Computed values

1. Sb₄SeTe₅ in #8: rev-vdW-DF2 unit cell volume 636.3 Å³, number of atoms in the cell 20
2. stannite-type Cu₂ZnGeS₄: HISS unit cell volume 298.1 Å³, number of atoms in the cell 16
3. YIn₃N₄ in #55: r²SCAN unit cell volume 228.8 Å³, number of formula units Z 2
4. TiTe2 in R-3m: DFT-LDA unit cell volume (hexagonal axes) 230.3 Å³, number of formula units Z 3
5. CsBaF₃ in #161: SevenNet-0 (machine-learned potential) unit cell volume (hexagonal axes) 779.2 Å³, number of atoms in the cell 30
6. W₂Si₃ in #139: PET-OMAD-S (machine-learned potential) unit cell volume 136.4 Å³, number of atoms in the cell 10
7. InSnGaF₆ in #143: DFT-LDA unit cell volume 126.6 Å³, number of atoms in the cell 9, volume per atom 14.07 Å³
8. Ag₇Cu in #139: vdW-DF3-opt2 unit cell volume 264.4 Å³, number of atoms in the cell 16
9. B2 RuAl: PET-MAD-S 1.6 (machine-learned potential) unit cell volume 26.48 Å³, number of atoms in the cell 2, volume per atom 13.24 Å³
10. Al₂SeS in #160: PBEsol+D3 unit cell volume (hexagonal axes) 269.8 Å³, number of formula units Z 3, volume per atom 22.48 Å³
11. CrFePt₂ in #51: GGA-PBEsol (remark: doubtful) unit cell volume (Z = 2) 105.2 Å³
12. Pu₄Se₃S in #221: r²SCAN unit cell volume 203.1 Å³, number of atoms in the cell 8
13. BaO2 in Cmcm: HSE (remark: doubtful: it relaxed to a cell whose proportions differ from the given one's by over 8%) unit cell volume (12 atoms) 249.9 Å³, volume per atom 20.83 Å³
14. HfZr₃Pd₄Ge₄ in #6: r2SCAN+D3(BJ)+SOC unit cell volume 201.3 Å³, number of formula units Z 1, volume per atom 16.78 Å³
15. KLiO in #64: r²SCAN unit cell volume (Z = 8) 348.7 Å³
16. MgZn₂₆S₂₇ in #216: r2SCANh unit cell volume (Z = 4) 4253 Å³, volume per atom 19.69 Å³
17. La₈Sb₃As₂S₃ in #12: r²SCAN unit cell volume (32 atoms) 972.7 Å³
18. Ba₂GaGeN in #11: r2SCAN+rVV10 unit cell volume 265.8 Å³, number of atoms in the cell 10
19. Ra₂NbMoO₆ in #225: r2SCAN+U unit cell volume 576.4 Å³, number of formula units Z 4
20. Li₂CoSn₅ in #24: r²SCAN unit cell volume 746.2 Å³, number of formula units Z 4
21. CoVWN4 in P1: r²SCAN unit cell volume 1076 Å³, number of formula units Z 11, volume per atom 13.98 Å³
22. Te-I: DFT-LDA unit cell volume 94.30 Å³, number of atoms in the cell 3
23. Cu₆AlGa in #25: optB88-vdW unit cell volume 100.2 Å³, number of formula units Z 1, volume per atom 12.53 Å³
24. cubic Hf₃N₄ in #220: PBE+D3 unit cell volume (Z = 4) 297.9 Å³, volume per atom 10.64 Å³
25. CdI2-type SnSe₂: vdW-DF-cx unit cell volume (Z = 1) 77.07 Å³
26. MoRuCo in P63/mmc: MACE-MPA-0 (machine-learned potential) unit cell volume 79.71 Å³, number of atoms in the cell 6, volume per atom 13.29 Å³
27. PtAg15 in P-6m2: PET-OMAD-S (machine-learned potential) unit cell volume (Z = 1) 264.0 Å³
28. Hf₂GaC in #160: SCAN+rVV10 unit cell volume (hexagonal axes, Z = 3) 189.9 Å³, volume per atom 15.83 Å³
29. Ti₄Co₇Ni in #10: CHGNet 0.3.0 (machine-learned potential) unit cell volume (Z = 1) 146.7 Å³
30. Ca₅Cu₂Ga₂As₄S₂ in #186: r2SCAN+rVV10 unit cell volume 648.6 Å³, number of atoms in the cell 30
31. Sr3TiNb4O15 in P4bm: r²SCAN unit cell volume 607.7 Å³, number of atoms in the cell 46, volume per atom 13.21 Å³
32. SrNi₂Ga₉ in #191: GGA-PBE unit cell volume 219.6 Å³, number of atoms in the cell 12, volume per atom 18.30 Å³